{"formula": "RbCaAlTe₃", "sg": "Cmcm, no. 63", "xc": "r2SCAN+rVV10 shifted to the HSE06 gap", "calculated onset above band gap [eV]": 0.55, "onset of direct absorption at 10 per μm [eV]": 3.82, "direct absorption at 589 nm [per μm]": 0.42, "efficiency of an ideal solar cell 0.5 μm thick by direct absorption [%]": 12.2}
{"formula": "Pb₂CuCl₆", "sg": "P2₁/c, no. 14", "xc": "r2SCAN+rVV10 shifted to the HSE06 gap", "calculated onset above band gap [eV]": 0.06, "onset of direct absorption at 10 per μm [eV]": 3.73, "direct absorption at 589 nm [per μm]": 0.00, "efficiency of an ideal solar cell 0.5 μm thick by direct absorption [%]": 5.5}
{"formula": "12R-lead(II) iodide", "sg": "R3̄m, no. 166", "xc": "r2SCAN shifted to the HSE06 gap + SOC", "calculated onset above band gap [eV]": 0.05, "onset of direct absorption at 10 per μm [eV]": 2.67, "direct absorption at 589 nm [per μm]": 0.86, "efficiency of an ideal solar cell 0.5 μm thick by direct absorption [%]": 19.5}
{"formula": "Rb₂PuI₂Cl₄", "sg": "C2/m, no. 12", "xc": "r2SCAN+rVV10 shifted to the HSE06 gap", "calculated onset above band gap [eV]": 0.04, "onset of direct absorption at 10 per μm [eV]": 2.94, "direct absorption at 589 nm [per μm]": 2.8, "efficiency of an ideal solar cell 0.5 μm thick by direct absorption [%]": 19.2}
{"formula": "PbHgBr₄", "sg": "C2/m, no. 12", "xc": "r2SCAN+rVV10 shifted to the HSE06 gap", "calculated onset above band gap [eV]": 0.62, "onset of direct absorption at 10 per μm [eV]": 3.60, "direct absorption at 589 nm [per μm]": 0.00, "efficiency of an ideal solar cell 0.5 μm thick by direct absorption [%]": 2.4}
{"formula": "BaLaNiRuO6", "sg": "I-4", "xc": "r2SCAN+U shifted to the HSE06 gap", "calculated onset above band gap [eV]": 0.08, "onset of direct absorption at 10 per μm [eV]": 2.89, "direct absorption at 589 nm [per μm]": 0.00, "efficiency of an ideal solar cell 0.5 μm thick by direct absorption [%]": 9.4}
{"formula": "SrLuCuSe3", "sg": "Cmcm", "xc": "r2SCAN shifted to the HSE06 gap", "calculated onset above band gap [eV]": 0.79, "onset of direct absorption at 10 per μm [eV]": 3.73, "direct absorption at 589 nm [per μm]": 0.00, "efficiency of an ideal solar cell 0.5 μm thick by direct absorption [%]": 8.2}
{"formula": "C26H20MnN10O4S2", "sg": "P-1", "xc": "r2SCAN+rVV10 shifted to the HSE06 gap", "calculated onset above band gap [eV]": 1.22, "onset of direct absorption at 10 per μm [eV]": 4.71, "direct absorption at 589 nm [per μm]": 0.00, "efficiency of an ideal solar cell 0.5 μm thick by direct absorption [%]": 4.0}
{"formula": "Y₂MnPdO₆", "sg": "P2₁/c, no. 14", "xc": "r2SCAN+U shifted to the HSE06 gap", "calculated onset above band gap [eV]": 0.26, "onset of direct absorption at 10 per μm [eV]": 2.11, "direct absorption at 589 nm [per μm]": 9.7, "efficiency of an ideal solar cell 0.5 μm thick by direct absorption [%]": 19.1}
{"formula": "HgGaAlSe₂S₂", "sg": "C2, no. 5", "xc": "r2SCAN+rVV10 shifted to the HSE06 gap", "calculated onset above band gap [eV]": 0.10, "onset of direct absorption at 10 per μm [eV]": 3.29, "direct absorption at 589 nm [per μm]": 0.00, "efficiency of an ideal solar cell 0.5 μm thick by direct absorption [%]": 12.9}
{"formula": "Ag₄I₃Br", "sg": "I4̄2m, no. 121", "xc": "r2SCAN+rVV10 shifted to the HSE06 gap", "calculated onset above band gap [eV]": 0.02, "onset of direct absorption at 10 per μm [eV]": 3.92, "direct absorption at 589 nm [per μm]": 0.00, "efficiency of an ideal solar cell 0.5 μm thick by direct absorption [%]": 12.9}
{"formula": "HgFeNpO₆", "sg": "P4₂nm, no. 102", "xc": "r2SCAN+U shifted to the HSE06 gap", "calculated onset above band gap [eV]": 0.03, "onset of direct absorption at 10 per μm [eV]": 2.80, "direct absorption at 589 nm [per μm]": 1.5, "efficiency of an ideal solar cell 0.5 μm thick by direct absorption [%]": 20.0}
{"formula": "PrBi₂O₄Br", "sg": "P4/mmm, no. 123", "xc": "r2SCAN shifted to the HSE06 gap", "remark": "4f levels left out", "calculated onset above band gap [eV]": 0.92, "onset of direct absorption at 10 per μm [eV]": 4.10, "direct absorption at 589 nm [per μm]": 0.00, "efficiency of an ideal solar cell 0.5 μm thick by direct absorption [%]": 3.2}
{"formula": "C₇H₁₁CuI₂N₂", "sg": "C2/m, no. 12", "xc": "r2SCAN+rVV10 shifted to the HSE06 gap", "calculated onset above band gap [eV]": 0.59, "onset of direct absorption at 10 per μm [eV]": 4.26, "direct absorption at 589 nm [per μm]": 0.00, "efficiency of an ideal solar cell 0.5 μm thick by direct absorption [%]": 3.6}
{"formula": "Rb₂CaCe₂Se₆", "sg": "C2/m, no. 12", "xc": "r2SCAN+rVV10 shifted to the HSE06 gap", "calculated onset above band gap [eV]": 0.13, "onset of direct absorption at 10 per μm [eV]": 2.29, "direct absorption at 589 nm [per μm]": 0.075, "efficiency of an ideal solar cell 0.5 μm thick by direct absorption [%]": 17.9}
{"formula": "zinc indium telluride", "sg": "I4̄2m, no. 121", "xc": "r2SCAN shifted to the HSE06 gap + SOC", "calculated onset above band gap [eV]": 0.16, "onset of direct absorption at 10 per μm [eV]": 2.30, "direct absorption at 589 nm [per μm]": 5.8, "efficiency of an ideal solar cell 0.5 μm thick by direct absorption [%]": 28.1}